DFT results

Task: estimate the vdW-DF-cx result for Y5Sn3 (space group P6_3/mcm, No. 193).
Answer: net moment per formula unit 0.00 μB

Task: estimate the optB86b-vdW result for Fe4Ir (space group I4/m, No. 87).
Answer: net moment per formula unit 10.82 μB

Task: estimate the HSE12s result for VFeSb (space group P6_3/mmc, No. 194) (remark: other calculations of this phase find no net moment).
Answer: net moment per formula unit 4.69 μB

Q: What does r²SCAN give for U2RuC2 (space group I4/mmm)?
A: The net moment per formula unit is 0.00 μB.

Task: estimate the r²SCAN result for Ca3Pd2 (space group R-3).
Answer: net moment per formula unit 0.00 μB

Task: estimate the PBEsol+U+SOC result for RbPrS2 (space group R-3m, No. 166) (remark: other calculations of this phase find no net moment).
Answer: net moment per formula unit 1.94 μB

Q: What does r²SCAN give for ScZnGa (space group Pnma, No. 62) (remark: the magnetic order is undecided)?
A: The net moment per formula unit is 0.2 μB.

Task: estimate the HSE result for NbCoNiAl (space group F-43m, No. 216) (remark: other calculations of this phase find no net moment).
Answer: net moment per formula unit 2.49 μB

Q: What does OFR2 give for Co4ZnSi3 (space group R3, No. 146)?
A: The net moment per formula unit is 2.05 μB.

Q: What does r²SCAN give for YAgTe2 (space group P-42_1m, No. 113)?
A: The net moment per formula unit is 0.00 μB.

Task: estimate the r2SCAN+rVV10 result for orthoferrite YFeO3 (remark: in its own antiferromagnetic order).
Answer: net moment per formula unit 0.00 μB

Q: What does GGA-PBEsol give for Co4Pt6Ni2Cu3Au (space group P1, No. 1) (remark: another spin order may be lower)?
A: The net moment per formula unit is 9.72 μB.

Task: estimate the r2SCAN+U result for Sr4Sn3VO12 (space group P2_1/c, No. 14).
Answer: net moment per formula unit 0.00 μB

Q: What does r²SCAN give for Na4Al3Ti3O12Cl (space group P1, No. 1)?
A: The net moment per formula unit is 0.00 μB.

Task: estimate the r²SCAN result for Fe2Al5Ge3 (space group Cm, No. 8).
Answer: net moment per formula unit 0.00 μB

Task: estimate the r2SCAN+U result for Na5Fe4O9 (space group Imm2).
Answer: net moment per formula unit 1.00 μB

Q: What does r2SCAN+rVV10 give for Tl3CuIn4Se8 (space group P2_1, No. 4)?
A: The net moment per formula unit is 0.00 μB.

Q: What does HSE give for PbHfO3 (lead hafnate) (space group R3c, No. 161)?
A: The net moment per formula unit is 0.00 μB.

Q: What does PBEsol+U give for WVO4 (space group P2/m, No. 10)?
A: The net moment per formula unit is 0.00 μB.

Task: estimate the r²SCAN result for WRe2Rh3 (space group Pmma, No. 51).
Answer: net moment per formula unit 0.00 μB

Task: estimate the r2SCAN+U result for Ba3FeO5 (space group Pnma, No. 62).
Answer: net moment per formula unit 0.00 μB

Task: estimate the r²SCAN result for BeCN2 (space group Fddd, No. 70).
Answer: net moment per formula unit 0.00 μB

Task: estimate the r²SCAN result for CuF2 (copper(II) fluoride) (space group P4_2/mnm, No. 136) (remark: other calculations of this phase find no net moment).
Answer: net moment per formula unit 1.00 μB

Q: What does r2SCAN+U give for K2Fe6O9 (space group P-1)?
A: The net moment per formula unit is 0.00 μB.

Task: estimate the r2SCAN+rVV10 result for MoSi7Se8S7F (space group P1, No. 1) (remark: the magnetic order is undecided).
Answer: net moment per formula unit 3.00 μB

Q: What does r²SCAN give for Ta2MoRe (space group Fm-3m)?
A: The net moment per formula unit is 0.00 μB.

Q: What does r²SCAN give for Ti3C2 (space group C2/m)?
A: The net moment per formula unit is 0.00 μB.

Q: What does r2SCAN+rVV10 give for BaZrSe3 (barium zirconium selenide) (space group Fddd, No. 70)?
A: The net moment per formula unit is 0.00 μB.

Task: estimate the r²SCAN result for AuCu3-type PuAl3 (remark: not the ground state).
Answer: net moment per formula unit 5.43 μB

Q: What does r2SCAN+rVV10 give for Pb2TeS (space group R-3m, No. 166)?
A: The net moment per formula unit is 0.00 μB.

Q: What does PBEsol+SOC give for HfTi2Cu3 (space group P-3m1, No. 164) (remark: another spin order may be lower)?
A: The net moment per formula unit is 2.41 μB.

Q: What does HSE give for Hf2VS3Se3 (space group R3) (remark: another spin order may be lower)?
A: The net moment per formula unit is 1.13 μB.